According to r2SCAN+rVV10, TlRbSiSeS<sub>2</sub> [C2/m, monoclinic] has a m<sub>h</sub>* along b of 0.38 m₀, a valence-band hole effective mass at an angle of 16° to a of 5.0 m₀ and a hole effective mass at 16 degrees from the direction perpendicular to the ab plane of 7.0 m₀.
According to r2SCAN meta-GGA, Co<sub>2</sub>YSb<sub>2</sub> [P4/nmm, tetragonal] has a R(450 nm) of 42 %, a R(550 nm) of 42 %, a R(633 nm) of 46 % and a R(650 nm) of 46 %.
At the r2SCAN+rVV10 shifted to the HSE06 gap level, barium hexafluorophosphate (Ba(PF<sub>6</sub>)<sub>2</sub>) [P-4m2, tetragonal] shows a n(0) of 1.37, an electronic part of the relative permittivity (ε<sub>el</sub>) of 1.87, a n(589 nm) of 1.37, a birefringence Δn at long wavelengths of 0.001, a birefringence at 589 nm of 0.002 and an Abbe coefficient of 130.
According to r2SCAN shifted to the HSE06 gap, BiAu<sub>2</sub>Na<sub>4</sub>P [Amm2, orthorhombic] has a calculated absorption onset relative to the band gap of 0.27 eV, a direct absorption onset at α = 10 μm⁻¹ of 1.20 eV, an absorption coefficient at 589 nm from direct transitions of 23 per μm and a η<sub>max</sub> of an ideal 0.5 μm thick solar cell (direct transitions only) of 21.2 %.
At the r2SCAN meta-GGA level, GaAu [Pnma, orthorhombic] (remark: metallic, and in good metals electrons carry most of the heat) shows a bulk modulus divided by modulus of rigidity of 3.64, a speed of longitudinal sound waves of 3.32 km/s, a transverse sound velocity of 1.49 km/s, an average sound velocity of 1.68 km/s, a T<sub>D</sub> of 191 K and a theoretical minimum κ<sub>L</sub> of 0.51 W/mK.
At the r2SCAN meta-GGA level, Pt<sub>4</sub>Mg [I4/m, tetragonal] shows a Pt 5d partial density of states at the Fermi level per eV per Pt atom of 1.09.
According to r2SCAN meta-GGA, CoSnO3 [R-3] has a total magnetic moment per atom of 0.6 Bohr magnetons per atom.
At the r2SCAN meta-GGA level, Li<sub>4</sub>NCl [R-3m, rhombohedral] shows a Li c-axis RMS displacement at 298 K of 0.137 Å, a u<sub>rms</sub> of Li perpendicular to c at 298 K of 0.125 Å, a N c-axis RMS displacement at 298 K of 0.095 Å, a u<sub>rms</sub> of N perpendicular to c at 298 K of 0.087 Å, a Cl c-axis RMS displacement at 298 K of 0.129 Å and a u<sub>rms</sub> of Cl perpendicular to c at 298 K of 0.108 Å.
At the r2SCAN meta-GGA level, AlPt<sub>5</sub>P [P4/mmm, tetragonal] shows a C11 of 326 GPa, a C12 of 232 GPa, a C13 of 169 GPa, a C33 of 377 GPa, a C44 of 71.1 GPa and a C66 of 143 GPa.
According to r2SCAN meta-GGA, Sr<sub>2</sub>Ba<sub>3</sub>Si<sub>2</sub>N<sub>6</sub> [C2/c, monoclinic] has an rms vibrational amplitude of Ba in the a direction at 298 K of 0.101 Å, a root mean square displacement (RMSD) of Ba along the crystallographic b axis at 298 K of 0.095 Å, a Ba c-axis RMS displacement at 298 K of 0.097 Å, an rms vibrational amplitude of Sr in the a direction at 298 K of 0.084 Å, a root mean square displacement (RMSD) of Sr along the crystallographic b axis at 298 K of 0.096 Å and a Sr c-axis RMS displacement at 298 K of 0.090 Å.
According to r2SCAN meta-GGA, γ-yttrium disilicate has a bandgap pressure coefficient α<sub>P</sub> of 29.3 meV/GPa, a calculated volumetric deformation potential of the energy gap of -4.15 eV, a calculated logarithmic volume derivative of the minimum direct bandgap of -4.20 eV and a hydrostatic bulk modulus of 142 GPa. As measured, it has a bulk modulus of 112 GPa (γ, ceramic).
At the r2SCAN+rVV10 with HSE06 band edges level, cubic ZrO<sub>2</sub>(111) deposited on InSe(0001) (P6<sub>3</sub>/mmc) shows a valence-band edge of the film above that of the substrate of -2.36 eV and a conduction-band edge of the film above that of the substrate of 1.51 eV.
According to r2SCAN+rVV10, C<sub>12</sub>H<sub>8</sub>Cl<sub>4</sub>N<sub>2</sub> [C2/c, monoclinic] has an avg. Bader charge (C) of 0.12 e, an avg. Bader charge (H) of 0.26 e, an avg. Bader charge (N) of -1.24 e and an avg. Bader charge (Cl) of -0.26 e.
According to r2SCAN+U, NiBi<sub>2</sub>SbO<sub>8</sub> [Cmmm, orthorhombic] has a principal EFG component V<sub>zz</sub> at the Bi site of 12.7 ×10²¹ V/m², a bismuth electric field gradient (EFG) asymmetry parameter of 0.17, an absolute value of eQV_zz/h at the bismuth nucleus of 129 MHz, a highest nuclear quadrupole resonance frequency of bismuth of 21.5 MHz, a principal EFG component V<sub>zz</sub> at the Ni site of -6.10 ×10²¹ V/m² and a nickel electric field gradient (EFG) asymmetry parameter of 0.39.
According to r2SCAN with spin–orbit coupling, free holes in MgBa<sub>2</sub>O<sub>3</sub> [C2/c, monoclinic] has a Seebeck coefficient (1e+18 cm⁻³ doping, 300 K) of 695 uV/K, a Seebeck coefficient (1e+19 cm⁻³ doping, 300 K) of 497 uV/K, a Seebeck coefficient (1e+20 cm⁻³ doping, 300 K) of 303 uV/K and a Seebeck coefficient (1e+21 cm⁻³ doping, 300 K) of 131 uV/K.
At the r2SCAN meta-GGA level, Zn<sub>3</sub>RuCa<sub>2</sub> [R-3m, rhombohedral] shows a R(450 nm) of 61 %, a R(550 nm) of 58 %, a R(633 nm) of 57 % and a R(650 nm) of 57 %.
At the r2SCAN shifted to the HSE06 gap level, MoSrON<sub>2</sub> [Pmc2<sub>1</sub>, orthorhombic] shows a n(0) of 2.90, an electronic part of the relative permittivity (ε<sub>el</sub>) of 8.41, a n(589 nm) of 3.51, a birefringence Δn at long wavelengths of 0.778, a birefringence at 589 nm of 2.069 and a direct absorption onset at α = 1 μm⁻¹ of 1.77 eV.
According to r2SCAN+U, Pu<sub>2</sub>HCl<sub>3</sub> [C2/m, monoclinic] has a number of 3p electrons per chlorine atom in filled states of 5.3 and a centroid of the occupied Cl 3p PDOS (E<sub>F</sub> = 0) of -5.73 eV.
According to r2SCAN with HSE06 band edges, antisite Bi on the Mg sublattice in Mg<sub>4</sub>Bi<sub>2</sub>O<sub>9</sub> [P-3c1, trigonal] (Wyckoff position 4d (1/3, 2/3, 0.02)) (remark: further charges may be stable) has a (3+/2+) triple donor level above the valence band of 1.60 eV, a (2+/+) double donor level above the valence band of 1.81 eV, a (2+/+) double donor level below the conduction band of 1.04 eV, a (+/0) donor level above the valence band of 2.81 eV and a donor ionization energy (+/0) of 0.04 eV.
At the r2SCAN+U and PBEsol+U level, FeSbO<sub>2</sub>F<sub>2</sub> [C2/c, monoclinic] shows a vibrational frequency with the highest IR intensity of 307 1/cm, an intensity of the strongest IR band of 1220 km/mol, a summed IR intensity ΣI_IR of 4912 km/mol and a largest ω<sub>LO</sub> among the polar modes of 689 1/cm.
According to r2SCAN+rVV10, BiPt<sub>2</sub>Te [P-3m1, trigonal] has a plasma energy ħω_p of 4.13 eV, an rms Fermi velocity ⟨v_F²⟩^(1/2) of 5.79 ×10⁵ m/s, a ρλ of 17.3 ×10⁻¹⁶ Ω m², a lowest Drude plasma frequency of 2.92 eV, a maximum plasma frequency of 4.61 eV and a ρλ along the most favorable axis of 14.2 ×10⁻¹⁶ Ω m².
According to DFT-LDA, a neutral Hf-on-Zr antisite in Hf2ZrN4 [Cmcm] (42-atom cell) has a calculated energy of the lowest unoccupied state relative to the highest occupied state of 0.000 eV.
According to HSE06 hybrid DFT, MnNi<sub>3</sub>Mg<sub>3</sub>O<sub>8</sub> [R-3m, rhombohedral] has a largest sphere-integrated Mn moment magnitude of 2.69 Bohr magnetons, a largest sphere-integrated Ni moment magnitude of 1.71 Bohr magnetons and a largest sphere-integrated O moment magnitude of 0.12 Bohr magnetons.
According to r2SCAN meta-GGA, a (001)-oriented surface of GdPS [Pnma, orthorhombic] (top layer S, then S and Gd) has a surface energy γ of 0.5 J m-2.